| formula | symmetry | theory | optical reflectivity R at 450 nm [%] | optical reflectivity R at 550 nm [%] | optical reflectivity R at 633 nm [%] | optical reflectivity R at 650 nm [%] |
|---|---|---|---|---|---|---|
| MgAg<sub>2</sub>Ga<sub>8</sub> intermetallic | C2/m | r2SCAN meta-GGA | 73 | 71 | 72 | 72 |
| CeIr2Si2 | I4/mmm | r2SCAN meta-GGA | 46 | 51 | 51 | 51 |
| NbCoIrAl | F-43m | r2SCAN meta-GGA | 55 | 49 | 54 | 55 |
| In<sub>2</sub>MgPdPt<sub>2</sub>Zr<sub>3</sub> | Amm2 | r2SCAN meta-GGA | 50 | 57 | 59 | 60 |
| BiCZr<sub>2</sub> | P6<sub>3</sub>/mmc | r2SCAN meta-GGA | 44 | 51 | 51 | 52 |
| Ba<sub>2</sub>NiAgZn<sub>6</sub> intermetallic | Fm-3m | r2SCAN meta-GGA | 59 | 59 | 57 | 56 |
| Pd<sub>5</sub>PtCu<sub>6</sub> intermetallic | C2/m | r2SCAN meta-GGA | 58 | 64 | 67 | 67 |
| As<sub>2</sub>GeHf<sub>3</sub> | Immm | r2SCAN meta-GGA | 43 | 40 | 36 | 36 |
| MgMnNi4 | F-43m | r2SCAN meta-GGA | 55 | 59 | 64 | 65 |
| AgSn<sub>4</sub> intermetallic | P4/nbm | r2SCAN meta-GGA | 74 | 76 | 78 | 79 |
| NbVMn<sub>2</sub> intermetallic | Fm-3m | r2SCAN meta-GGA | 50 | 50 | 51 | 51 |
| barium protactinium vanadium oxide Ba<sub>4</sub>Pa<sub>3</sub>VO<sub>12</sub> | Im-3m | r2SCAN meta-GGA | 13 | 12 | 18 | 18 |
| YbCN<sub>3</sub>H<sub>3</sub> | P6<sub>3</sub>/m | r2SCAN meta-GGA | 9 | 7 | 18 | 19 |
| HfZrNiCu intermetallic | Amm2 | r2SCAN meta-GGA | 46 | 52 | 56 | 57 |
| Li<sub>2</sub>PdPb<sub>2</sub> intermetallic | Fddd | r2SCAN meta-GGA | 47 | 44 | 55 | 58 |
| Co4ZnGa11 | P2/m | r2SCAN meta-GGA | 51 | 50 | 48 | 47 |